Computed values

Task: estimate the vdW-DF2 result for Zn₂NaCsP₂ in P4mm.
Answer: energy of formation -0.5 eV per atom

Task: estimate the r²SCAN+rVV10 result for monolayer MoSe2 on Pt(111).
Answer: unrelaxed work of separation 1.052 J/m², spacing 2.55 Å, work function of the contact 5.858 eV and change of vacuum level on adding the sheet -1.039 eV

Task: estimate the DFT-r2SCAN result for TiAlY₃S₇ in P6₃.
Answer: rms displacement at 298 K (Y, c) 0.088 Å, rms displacement at 298 K (Y, perpendicular to c) 0.096 Å, rms displacement at 298 K (Al, c) 0.076 Å, rms displacement at 298 K (Al, perpendicular to c) 0.093 Å, rms displacement at 298 K (Ti, c) 0.071 Å and rms displacement at 298 K (Ti, perpendicular to c) 0.087 Å

Q: What does DFT-r2SCAN give for La2Pt4Sn3Ge in P-4m2?
A: The states at the Fermi level is 0.53 per eV per atom.

Q: What does r²SCAN with HSE06 band edges give for a PtPb₄/Si(110) Schottky contact (remark: this method failed its lab check)?
A: The electron barrier is 0.66 eV and the hole barrier is 0.45 eV.

Task: estimate the HSE06 with spin–orbit coupling result for electrons in SnSrS₂ in Cm.
Answer: highest power factor over relaxation time (300 K) 5.3 ×10¹⁰ W/(m K² s), highest power factor over relaxation time (600 K) 14 ×10¹⁰ W/(m K² s) and highest power factor over relaxation time (900 K) 27 ×10¹⁰ W/(m K² s)

Task: estimate the r²SCAN with spin–orbit coupling result for holes in ZnBi₂O₄ in C2/m.
Answer: highest power factor over relaxation time (with a coefficient of at least 100 microvolt per K, 300 K) 4.2 ×10¹⁰ W/(m K² s)

Task: estimate the r²SCAN+rVV10 result for GeIr₂O₇ in C222₁.
Answer: density 9.33 g/cm³, energy above competing phases 63 meV/atom, cohesive energy 5.03 eV/atom and states at Fermi level 0.29 per eV per atom

Q: What does DFT-r2SCAN give for Mn2CoGa in F-43m (+3.6% biaxial strain in the (001) plane)?
A: The density of states within about 0.2 eV of the Fermi level is 0.315 states/eV per atom, the mean Fermi velocity is 5.357 10⁵ m/s, the spin polarisation near the Fermi level is 38.25 %, the largest spin moment on one atom is 3.677 μB, the energy relative to the unstrained cell is 8.810 meV/atom and the mean in-plane stress, positive in tension is 3.358 GPa.

Q: What does r²SCAN+U give for the W₂SrO₆(001) surface in C2/m (outermost layer a half layer of Sr, subsurface 3 O)?
A: The surface energy is 0.8 J/m².

Q: What does DFT-r2SCAN give for Sn₄NiY₂ in Amm2?
A: The computed band gap is 0.0 eV.

Q: What does DFT-r2SCAN give for MgNi2Al in Fm-3m?
A: The reflectance (450 nm) is 43 %, the reflectance (550 nm) is 44 %, the reflectance (633 nm) is 51 % and the reflectance (650 nm) is 52 %.